Simulation summary

formula, symmetry, method, result
tetragonal Hf5Hg, P4/mmm, MS2, volume of the unit cell 126.9 Å³; number of formula units Z 1
hexagonal Y3TiO6, P-62m, MACE-MPA-0 (machine-learned potential), cell volume 176.2 Å³; number of atoms in the cell 10
Li2CuSb, P4/nmm, DFT (r2SCAN), unit cell volume 128.9 Å³; number of atoms in the cell 8; volume per atom 16.11 Å³
rhombohedral RbAlC2O6, R-3, DFT (r2SCAN), "volume of the conventional unit cell (hexagonal axes, Z = 3) 365.5 Å³"
alpha-SnSe, -, DFT-PBEsol, unit cell volume 207.0 Å³; number of atoms in the cell 8
orthorhombic Sc3Co2Ge2Si, Cmcm, DFT-PBE, cell volume (32 atoms) 524.2 Å³
cubic LaPtSb, F-43m, DFT (LDA), volume of the conventional unit cell 302.8 Å³; number of formula units Z 4; volume per atom 25.23 Å³
rhombohedral BaIn2I6, R3, r2SCAN+rVV10, "conventional cell volume (hexagonal axes, Z = 3) 1249 Å³"
monoclinic GeZr2O6, Cm, r2SCAN+D3(BJ), volume of the conventional unit cell 222.9 Å³; number of formula units Z 2
orthorhombic W3Al5, Pmmm, PET-OMAD-S (machine-learned potential), unit cell volume (8 atoms) 119.7 Å³
Mg2SnS4, P2/m, r2SCAN+rVV10, unit cell volume 420.4 Å³; number of formula units Z 3; volume per atom 20.02 Å³
Ba2HfGeO6, P4/mmm, optB86b-vdW, cell volume V 134.1 Å³; number of atoms in the cell 10
Mn3Al2Sn, P-3m1, MACE-MPA-0 (machine-learned potential), cell volume (Z = 1) 87.45 Å³; volume per atom 14.58 Å³
Heusler ScPd2Al, Fm-3m, DFT (r2SCAN), cell volume V 255.2 Å³; number of atoms in the cell 16
breithauptite (NiSb), P6_3/mmc, revTPSS, unit cell volume (Z = 2) 68.28 Å³; volume per atom 17.07 Å³
tetragonal Ba3Tl2O6, I4/mmm, DFT-PBEsol, unit cell volume 398.1 Å³; number of atoms in the cell 22; volume per atom 18.10 Å³
tetragonal Li2MnCoP2, P-4m2, AM05, cell volume (Z = 1) 78.15 Å³
tetragonal Al2Zr2TeSe, P4mm, DFT-PBEsol, unit cell volume 127.9 Å³; number of formula units Z 1; volume per atom 21.32 Å³
hexagonal BaNi4O7, P6_3/m, DFT (r2SCAN), volume of the unit cell (24 atoms) 289.9 Å³; volume per atom 12.08 Å³
Cu3Al2GaSe6, C2, PET-OMat-S+D3(BJ) (machine-learned potential), cell volume 481.8 Å³; number of formula units Z 2; volume per atom 20.07 Å³
TaAs, I41md, PET-OMat-S (machine-learned potential), unit cell volume 141.1 Å³; number of atoms in the cell 8
tetragonal Pb4SnS3Se2, I4/mmm, DFT (r2SCAN), unit cell volume 549.1 Å³; number of atoms in the cell 20
tetragonal Cs2PtH4, P4_2/mnm, DFT-PBEsol, cell volume 320.9 Å³; number of atoms in the cell 14
tetragonal Pb2Ca2Sb2Se, I4/mmm, DFT-PBEsol, unit-cell volume (14 atoms) 457.0 Å³
triclinic NaSeO4, P-1, DFT-PBEsol, cell volume (12 atoms) 172.6 Å³
orthorhombic ScAgIn, Amm2, DFT-PBEsol, unit cell volume (6 atoms) 121.1 Å³
tetragonal BaFe2P2, I4/mmm, DFT (r2SCAN), unit cell volume 177.4 Å³; number of formula units Z 2
orthorhombic Mo4Pt3Rh, Cmm2, DFT (r2SCAN), cell volume 239.2 Å³; number of formula units Z 2; volume per atom 14.95 Å³
monoclinic V2O5, C2/m, DFT (r2SCAN), volume of the unit cell (14 atoms) 178.5 Å³
hexagonal LiBaP, P-62m, PBE+D3(BJ), volume of the unit cell 225.3 Å³; number of atoms in the cell 9; volume per atom 25.03 Å³
hexagonal InGaSe3, P6_1, DFT (r2SCAN), unit cell volume (Z = 6) 819.9 Å³
tetragonal Ca12Al14O33, I-4, HSEsol, unit cell volume 1682 Å³; number of formula units Z 2